Calculated properties

NbW$_2$C (space group Cmcm); HSE06; unit-cell volume 212.2 Å³; number of formula units Z 4
YLuO$_3$ (space group R32); vdW-DF-cx; unit cell volume (hexagonal axes, Z = 6) 419.9 Å³
CsGeI$_2$Br (space group Pmmm); GGA-PBEsol; unit cell volume (Z = 1) 188.1 Å³
ScSH (space group P$\bar{6}$m2); HSE06; volume of the unit cell (Z = 1) 37.09 Å³
MgNi$_6$P$_4$ (space group P$\bar{6}$m2); MACE-MPA-0 (machine-learned potential); conventional cell volume (11 atoms) 130.8 Å³; volume per atom 11.90 Å³
Sm$_4$Tl$_3$Si$_2$ (space group Cmmm); r²SCAN; volume of the unit cell (Z = 2) 464.4 Å³
tetragonal barium calcium oxide BaCaO2 (space group P4/mmm); r2SCAN+rVV10; unit cell volume 71.34 Å³; number of formula units Z 1
NaZrTe2 (space group R-3m); r²SCAN; cell volume V (hexagonal axes) 338.3 Å³; number of formula units Z 3
Er2Cu2O5 (space group Pna21); r2SCAN+U; unit cell volume (36 atoms) 457.9 Å³; volume per atom 12.72 Å³
Ag$_4$Al$_3$ (space group Immm); EAM (force field) (remark: doubtful: it relaxed to a cell whose proportions differ from the given one's by over 8%); volume of the unit cell (Z = 2) 234.2 Å³
BaPtSn3 (space group I4mm); PET-MAD-S 1.6 (machine-learned potential); cell volume (10 atoms) 271.2 Å³
Ba$_2$NiRhBr (space group P$\bar{6}$m2); r2SCAN+rVV10; unit cell volume 142.1 Å³; number of atoms in the cell 5